At the r2SCAN level, La2CuGe3 in P-6m2 shows a unscreened plasma energy of free electrons of 3.68 eV, a least unscreened plasma energy over polarisations of 1.36 eV, a lowest plasmon of 13.65 eV, a plasmonic quality −ε1/ε2 at 633 nm of 0.04, a sunlight absorbed by an opaque piece of 45 % and a daylight through a 10 nm film of 24 %.

According to r2SCAN+rVV10, Ba2InBi2 in Cmc21 has a unscreened plasma energy of free electrons of 1.87 eV, a least unscreened plasma energy over polarisations of 1.12 eV, a lowest plasmon of 10.00 eV, a sunlight absorbed by an opaque piece of 62 %, a daylight through a 10 nm film of 33 % and a width of hyperbolic range of 0.10 eV.

At the r2SCAN level, In2Ga4Sn in Cmmm shows a unscreened plasma energy of free electrons of 8.74 eV, a least unscreened plasma energy over polarisations of 7.50 eV, a lowest plasmon of 12.59 eV, a plasmonic quality −ε1/ε2 at 633 nm of 2.3, a sunlight absorbed by an opaque piece of 10 % and a daylight through a 10 nm film of 10 %.

At the r2SCAN level, Ca6Ag5Sb in Immm shows a unscreened plasma energy of free electrons of 3.59 eV, a least unscreened plasma energy over polarisations of 2.90 eV, a lowest plasmon of 10.31 eV, a plasmonic quality −ε1/ε2 at 633 nm of 0.36, a sunlight absorbed by an opaque piece of 40 % and a daylight through a 10 nm film of 40 %.

At the r2SCAN level, HfCrAs2 in P-3m1 shows a unscreened plasma energy of free electrons of 3.00 eV, a least unscreened plasma energy over polarisations of 2.26 eV, a lowest plasmon of 19.10 eV, a sunlight absorbed by an opaque piece of 50 %, a daylight through a 10 nm film of 37 % and a width of hyperbolic range of 0.00 eV.

At the r2SCAN level, terbium tetraboride (TbB4) in P4/mbm shows a unscreened plasma energy of free electrons of 3.32 eV, a least unscreened plasma energy over polarisations of 2.87 eV, a lowest plasmon of 2.32 eV, a width of clear window above plasmon of 0.00 eV, a sunlight absorbed by an opaque piece of 50 % and a daylight through a 10 nm film of 51 %.

According to r2SCAN, CaGa2Al2 in I4/mmm has a unscreened plasma energy of free electrons of 4.66 eV, a least unscreened plasma energy over polarisations of 3.20 eV, a lowest plasmon of 13.94 eV, a sunlight absorbed by an opaque piece of 42 %, a daylight through a 10 nm film of 12 % and a width of hyperbolic range of 0.36 eV.

According to r2SCAN, Ti6CrIr5 in Cmmm has a unscreened plasma energy of free electrons of 4.31 eV, a least unscreened plasma energy over polarisations of 3.32 eV, a lowest plasmon of 13.30 eV, a sunlight absorbed by an opaque piece of 42 %, a daylight through a 10 nm film of 14 % and a width of hyperbolic range of 0.00 eV.

At the r2SCAN level, LaRh6Ge3Si in P-6m2 shows a unscreened plasma energy of free electrons of 3.23 eV, a least unscreened plasma energy over polarisations of 3.09 eV, a lowest plasmon of 17.49 eV, a sunlight absorbed by an opaque piece of 45 %, a daylight through a 10 nm film of 22 % and a width of hyperbolic range of 0.00 eV.

At the r2SCAN level, NiRh5Zn6 in Immm shows a unscreened plasma energy of free electrons of 6.01 eV, a least unscreened plasma energy over polarisations of 5.65 eV, a lowest plasmon of 19.29 eV, a plasmonic quality −ε1/ε2 at 633 nm of 0.04, a sunlight absorbed by an opaque piece of 37 % and a daylight through a 10 nm film of 27 %.

At the r2SCAN+rVV10 level, H2ICl2 in C2/c shows a unscreened plasma energy of free electrons of 2.21 eV, a least unscreened plasma energy over polarisations of 0.02 eV, a lowest plasmon of 1.94 eV, a width of clear window above plasmon of 0.49 eV, a sunlight absorbed by an opaque piece of 77 % and a daylight through a 10 nm film of 97 %.

According to r2SCAN, SrCu6Sb2 in P4/mmm has a unscreened plasma energy of free electrons of 4.90 eV, a least unscreened plasma energy over polarisations of 4.08 eV, a lowest plasmon of 13.18 eV, a plasmonic quality −ε1/ε2 at 633 nm of 0.31, a sunlight absorbed by an opaque piece of 42 % and a daylight through a 10 nm film of 39 %.

According to r2SCAN, Mn2Co6C in Fm-3m has a unscreened plasma energy of free electrons of 3.72 eV, a lowest plasmon of 14.72 eV, a sunlight absorbed by an opaque piece of 41 %, a daylight through a 10 nm film of 20 % and a mean interband ε2 from 800 to 2500 nm of 36.

According to r2SCAN, SrCa4Al5Sn in P-6m2 has a unscreened plasma energy of free electrons of 2.53 eV, a least unscreened plasma energy over polarisations of 2.48 eV, a lowest plasmon of 12.08 eV, a sunlight absorbed by an opaque piece of 44 %, a daylight through a 10 nm film of 21 % and a width of hyperbolic range of 0.00 eV.

At the r2SCAN level, Rh2PdSn4 in R-3m shows a unscreened plasma energy of free electrons of 5.76 eV, a least unscreened plasma energy over polarisations of 3.92 eV, a lowest plasmon of 14.80 eV, a plasmonic quality −ε1/ε2 at 633 nm of 0.04, a sunlight absorbed by an opaque piece of 39 % and a daylight through a 10 nm film of 30 %.

At the r2SCAN level, Pt3Ga2Sn in P21/m shows a unscreened plasma energy of free electrons of 5.15 eV, a least unscreened plasma energy over polarisations of 3.67 eV, a lowest plasmon of 15.68 eV, a plasmonic quality −ε1/ε2 at 633 nm of 0.28 and a sunlight absorbed by an opaque piece of 40 %.